DFT-r2SCAN gives the TiB2/InGaP2(001) interface an interface energy E_int of 1.70 J/m².
r2SCAN shifted to the HSE06 gap + spin-orbit coupling predicts that CsLiPbBr4 (P2_1/m) has a n(0) of 1.97, an ion-clamped dielectric constant of 3.89, a 589 nm refractive index of 2.06, an optical anisotropy Δn in the long-wavelength limit of 0.103, a birefringence Δn at 589 nm of 0.118 and an Abbe's number of 15.
r2SCAN+U+rVV10 gives CsNiCoCl6 (P312) a volume of 27.5 Å^3/atom.
DFT-r2SCAN gives Au2Am(SO4)4 (C2/m) an electron effective mass along the b axis of 9.3 m_e and an effective electron mass m*_e (∥ [101]) of 10 m_e.
r2SCAN+rVV10 predicts that FrAlPo2 (C2/c) has a 3p orbital population per Al atom (occupied states) of 1.8, a normalized first moment of the occupied Al 3p projected density of states about the VBM of -4.26 eV, a 6p orbital population per Po atom (occupied states) of 4.6 and a normalized first moment of the occupied Po 6p projected density of states about the VBM of -1.63 eV.
r2SCAN+rVV10 predicts that amorphous Hf92Nb8 oxide (remark: a learned potential made the glass; this method failed its lab check; its conductivities tend to be low) has a thermal conductivity at 100 K from Allen-Feldman theory of 0.419 W m⁻¹ K⁻¹, a thermal conductivity at 150 K from Allen-Feldman theory of 0.584 W m⁻¹ K⁻¹, a thermal conductivity at 200 K from Allen-Feldman theory of 0.711 W m⁻¹ K⁻¹, a thermal conductivity at 250 K from Allen-Feldman theory of 0.805 W m⁻¹ K⁻¹, a thermal conductivity at 400 K from Allen-Feldman theory of 0.959 W m⁻¹ K⁻¹ and a thermal conductivity at 500 K from Allen-Feldman theory of 1.01 W m⁻¹ K⁻¹.
DFT (LDA) predicts that Ti2Sn (P6_3/mmc) (under 12 GPa pressure) (remark: without LO-TO splitting) has a maximum zone-center phonon frequency (no LO-TO splitting) of 331 cm^-1.
DFT-HSE06 gives V10CuAg (C2/m) a formation energy from the elements of 0.11 eV per atom.